When Sc4Cu3AgO8 (Imm2) is calculated with DFT (PBEsol), the conventional cell volume is 408.3 Å³, the number of formula units Z is 2 and the volume per atom is 12.76 Å³.

We ran DFT (PBEsol) on RbKCu2O2 (Amm2) and found that its conventional cell volume is 265.8 Å³ and its number of atoms in the cell is 12.

We ran DFT (PBEsol) on Li2AlIrO4 (P2/m) and found that its conventional cell volume is 71.25 Å³ and its number of formula units Z is 1.

We ran DFT (r2SCAN) on LaCuSeS (P1) and found that its conventional cell volume (Z = 4) is 350.7 Å³.

We ran SCAN on fluorite-type FeSi2 and found that its conventional cell volume (Z = 4) is 152.5 Å³.

We ran PET-OMat-S (machine-learned potential) on V3S4 (P6_3/m) and found that its conventional cell volume (Z = 2) is 234.0 Å³ and its volume per atom is 16.71 Å³.

We ran DFT (PBEsol) on rock-salt GeC (Fm-3m) and found that its conventional cell volume is 81.93 Å³ and its number of formula units Z is 4.

When Rb2O6IBr (R3m) is calculated with r²SCAN+D4, the conventional cell volume (hexagonal axes) is 543.7 Å³ and the number of formula units Z is 3.

When Hf4N3 (C2/m) is calculated with PET-OMAD-S (machine-learned potential), the conventional cell volume (Z = 2) is 181.6 Å³.

We ran DFT (PBE) on CdTe and found that its conventional cell volume (8 atoms) is 289.8 Å³.

We ran DFT (r2SCAN) on Ti3N2 (R-3c) and found that its conventional cell volume (hexagonal axes, Z = 6) is 333.6 Å³.

We ran DFT (PBEsol) on B19 WIr (Pmma) and found that its conventional cell volume is 58.99 Å³, its number of formula units Z is 2 and its volume per atom is 14.75 Å³.

We ran DFT (PBE) on ordered CdS0.4Se0.6 (C2/m) and found that its conventional cell volume (20 atoms) is 445.6 Å³.

We ran DFT (r2SCAN) on WPt2 (C2/m) and found that its conventional cell volume is 91.35 Å³, its number of atoms in the cell is 6 and its volume per atom is 15.23 Å³.

When KSi2P3 (C2/c) is calculated with DFT (r2SCAN), the conventional cell volume is 2170 Å³ and the number of atoms in the cell is 96.

We ran DFT (r2SCAN) on ordered Mg0.8Cd0.2S (R-3m) and found that its conventional cell volume (hexagonal axes) is 545.1 Å³, its number of atoms in the cell is 30 and its volume per atom is 18.17 Å³.

We ran PET-OMat-S (machine-learned potential) on Sc3Mn2Ag (P4/mmm) and found that its conventional cell volume (6 atoms) is 108.9 Å³.

When PbSe2 (I4/mcm) is calculated with DFT (PBEsol), the conventional cell volume (Z = 4) is 314.0 Å³.

We ran DFT (PBE) on cubic Si3N4 and found that its conventional cell volume is 476.7 Å³ and its number of atoms in the cell is 56.

When AgTl2AlF6 (Fm-3m) is calculated with DFT (LDA), the conventional cell volume is 571.0 Å³ and the number of formula units Z is 4.

We ran DFT (r2SCAN) on Nb8Fe13Si3 (P-3m1) and found that its conventional cell volume (24 atoms) is 323.5 Å³.

When PtCuAl4 (I422) is calculated with EAM (force field), the conventional cell volume (Z = 2) is 194.3 Å³.

When In2GaSbAs4 (I-42m) is calculated with DFT (r2SCAN), the conventional cell volume is 452.8 Å³, the number of atoms in the cell is 16 and the volume per atom is 28.30 Å³.

When InN (P6_3/mmc) is calculated with PET-OMat-S (machine-learned potential), the conventional cell volume (Z = 2) is 53.88 Å³.

When Mg2MnO4 (P4_122) is calculated with r²SCANh, the conventional cell volume (28 atoms) is 283.6 Å³ and the volume per atom is 10.13 Å³.

We ran r²SCAN+U on MnP2O7 (P2_1/c) and found that its conventional cell volume is 474.4 Å³ and its number of atoms in the cell is 40.

When AuNiSb2 (P-3m1) is calculated with r²SCAN+rVV10, the conventional cell volume is 80.28 Å³ and the number of atoms in the cell is 4.

When CuAu-I ordered InGaAs2 (P-4m2) is calculated with PET-OMAD-S (machine-learned potential), the conventional cell volume is 101.7 Å³ and the number of atoms in the cell is 4.

When BeAu2SiSe4 (I-42m) is calculated with PET-OMAD-S (machine-learned potential), the conventional cell volume (Z = 2) is 348.3 Å³ and the volume per atom is 21.77 Å³.

We ran PET-OMAD-S (machine-learned potential) on TaNb2WO8 (Cmm2) and found that its conventional cell volume is 277.4 Å³ and its number of formula units Z is 2.

When C19H16AuClN2 (Cc) is calculated with r²SCAN+rVV10, the conventional cell volume is 1599 Å³ and the number of atoms in the cell is 156.

We ran hybrid DFT (HSE06) on La2Al2SeS3 (Pm) and found that its conventional cell volume is 176.9 Å³, its number of formula units Z is 1 and its volume per atom is 22.12 Å³.